Task: estimate the r²SCAN result for PdNiV2 (space group No. 123).
Answer: V–Ni nearest-neighbor distance 2.56 Å and first-neighbor distance r(Pd–Pd) 2.63 Å

Task: estimate the r²SCAN result for AlNb2TiB8 (space group No. 191).
Answer: first-neighbor distance r(B–B) 1.75 Å, Ti–B nearest-neighbor distance 2.37 Å, Al–B nearest-neighbor distance 2.38 Å and Nb–B nearest-neighbor distance 2.43 Å

Q: What does r²SCAN give for Mg3Nb2O8 (space group Cmce)?
A: The Nb–O nearest-neighbor distance is 1.83 Å and the Mg–O nearest-neighbor distance is 2.04 Å.

Task: estimate the r²SCAN result for In2ZnHf (space group No. 123).
Answer: Hf–In nearest-neighbor distance 3.03 Å and Zn–In nearest-neighbor distance 3.03 Å

Q: What does r²SCAN+rVV10 give for NpLiI6 (space group No. 162)?
A: The Np–I nearest-neighbor distance is 2.93 Å and the Li–I nearest-neighbor distance is 2.94 Å.

Q: What does r²SCAN give for OsTiLi4O6 (space group No. 5)?
A: The Ti–O nearest-neighbor distance is 1.94 Å, the Os–O nearest-neighbor distance is 1.96 Å and the Li–O nearest-neighbor distance is 2.02 Å.

Q: What does r²SCAN give for InCsO2 (space group No. 122)?
A: The In–O nearest-neighbor distance is 2.06 Å and the Cs–O nearest-neighbor distance is 3.04 Å.

Q: What does r²SCAN give for Pb3TlCa4 (space group No. 123)?
A: The Ca–Tl nearest-neighbor distance is 3.32 Å and the Ca–Pb nearest-neighbor distance is 3.35 Å.

Q: What does r²SCAN give for Tl3As2F9 (space group No. 164)?
A: The As–F nearest-neighbor distance is 1.84 Å and the Tl–F nearest-neighbor distance is 2.91 Å.

Task: estimate the r²SCAN result for AuV6Sb (space group No. 200).
Answer: first-neighbor distance r(V–V) 2.45 Å, V–Au nearest-neighbor distance 2.76 Å and V–Sb nearest-neighbor distance 2.77 Å

Q: What does r²SCAN+U give for MoVSrO6 (space group No. 1)?
A: The V–O nearest-neighbor distance is 1.73 Å, the Mo–O nearest-neighbor distance is 1.82 Å and the Sr–O nearest-neighbor distance is 2.49 Å.

Task: estimate the r²SCAN result for LaRh4Cu (space group P-6m2).
Answer: Rh–Cu nearest-neighbor distance 2.59 Å, first-neighbor distance r(Rh–Rh) 2.60 Å and La–Rh nearest-neighbor distance 3.05 Å